Computed values

With rev-vdW-DF2, we obtain for titanium aluminum carbide (TiAlC2) (P4/mmm) a volume of the unit cell (Z = 1) of 40.00 Å³.

With r2SCAN, we obtain for kesterite Cu2ZnGeS4 (I-4) a volume of the conventional unit cell (Z = 2) of 296.5 Å³ and a volume per atom of 18.53 Å³.

With PET-MAD-S 1.6 (machine-learned potential), we obtain for ordered Al0.5Ga0.5P (Cm) a unit cell volume of 489.2 Å³ and a number of atoms in the cell of 24.

Calculations on Sn4S2SeTe (Pmmm) with PET-OMAD-S (machine-learned potential) yield a conventional cell volume of 210.5 Å³ and a number of formula units Z of 1.

With r2SCAN, we obtain for ruthenium aluminum silicide (RuAl2Si) (Pmma) a unit-cell volume of 1217 Å³ and a number of formula units Z of 20.

Calculations on Zn6S3SeTe2 (P3m1) with PET-OMAD-S (machine-learned potential) yield a conventional cell volume (12 atoms) of 270.5 Å³.

Calculations on MnI2 (P-3m1) with rev-vdW-DF2 yield a unit cell volume (Z = 1) of 98.46 Å³.

With SCAN, we obtain for ordered Sn0.5Si0.5O2 (Pmn2_1) a conventional cell volume of 118.0 Å³ and a number of atoms in the cell of 12.

Calculations on calcium iridium bismuth oxide (Ca2IrBiO6) (R-3) with HSE06 (remark: doubtful: the run may have ended in a false, metastable or unconverged electronic or spin state) yield a volume of the unit cell (hexagonal axes, Z = 3) of 381.0 Å³.

With r2SCAN, we obtain for Ra2TiO4 (Pna21) a unit cell volume (28 atoms) of 529.8 Å³ and a volume per atom of 18.92 Å³.

Calculations on Sc6Pd3LiAg2 intermetallic (Immm) with r2SCAN yield a unit cell volume (Z = 2) of 449.3 Å³ and a volume per atom of 18.72 Å³.

With LDA, we obtain for PbGeO2 (Pnma) a unit cell volume (16 atoms) of 253.2 Å³.

With PBE, we obtain for MoCo2Al intermetallic (P4/mmm) a unit cell volume of 48.96 Å³, a number of formula units Z of 1 and a volume per atom of 12.24 Å³.

With BEEF-vdW, we obtain for ordered Sn0.5Ge0.5As2Te4 (C2/m) a unit cell volume of 850.3 Å³ and a number of atoms in the cell of 28.

Calculations on LuZrRh2 (Fm-3m) with r2SCAN yield a unit cell volume of 289.4 Å³ and a number of formula units Z of 4.

With HSE12, we obtain for Sn4GeSeTe4 (R3m) a volume of the unit cell (hexagonal axes) of 922.7 Å³ and a number of formula units Z of 3.

Calculations on W2Mo2S3Se5 (P3m1) with LDA yield a unit cell volume of 223.0 Å³, a number of atoms in the cell of 12 and a volume per atom of 18.59 Å³.

With revTPSS, we obtain for YZnGa intermetallic (P6_3mc) a unit cell volume (6 atoms) of 116.9 Å³.

Calculations on potassium manganese chloride (K2MnCl4) (I4/mmm) with r2SCAN+U yield a cell volume V (Z = 2) of 393.1 Å³ and a volume per atom of 28.08 Å³.

With PBEsol, we obtain for ordered Ga0.25Al0.75As0.25Sb0.75 (R3m) a unit cell volume (hexagonal axes) of 657.2 Å³, a number of atoms in the cell of 24 and a volume per atom of 27.38 Å³.

With r2SCAN+rVV10, we obtain for lithium protactinium chloride (LiPaCl5) (C2/c) a volume of the conventional unit cell (28 atoms) of 835.0 Å³.

Calculations on cubic Cs3Sb with PBE+D3(BJ) yield a volume of the conventional unit cell (Z = 4) of 778.8 Å³ and a volume per atom of 48.67 Å³.

With HSE06+D3(BJ), we obtain for tungsten molybdenum sulfide (W2MoS6) (Cm) a cell volume of 300.2 Å³ and a number of formula units Z of 2.

Calculations on CsBrF6 (R-3) with r2SCAN yield a unit cell volume (hexagonal axes, 24 atoms) of 431.3 Å³.

With r2SCAN, we obtain for foordite (Nb2SnO6) a unit cell volume of 469.1 Å³, a number of atoms in the cell of 36 and a volume per atom of 13.03 Å³.

With HSE06, we obtain for SrLi2PH (Cmcm) a unit cell volume (20 atoms) of 322.2 Å³.

Calculations on Na2PdCuH6 (Fm-3m) with PBEsol yield a cell volume of 350.8 Å³ and a number of formula units Z of 4.

Calculations on PdMg5 intermetallic (P-62m) with LDA yield a unit cell volume of 111.2 Å³ and a number of atoms in the cell of 6.

With PBEsol, we obtain for ordered Sr0.75Ca0.25HfSb2 (R-3m) a unit cell volume (hexagonal axes) of 1364 Å³, a number of atoms in the cell of 48 and a volume per atom of 28.41 Å³.

Calculations on MnFe3Ni intermetallic (R3m) with MEAM (force field) yield a cell volume V (hexagonal axes, Z = 3) of 176.3 Å³.

Calculations on manganese ruthenium copper arsenide (MnRuCu3As) (P2_1/m) with r2SCAN yield a volume of the unit cell (72 atoms) of 987.1 Å³.

With r2SCAN+rVV10, we obtain for cadmium gallium aluminum telluride (CdGaAlTe4) (I-4) a unit cell volume of 448.8 Å³ and a number of atoms in the cell of 14.